Simulation summary

DFT (r2SCAN) run on Sc2GeSi2 (space group Pmmn) finished: net moment per formula unit = 0.00 μB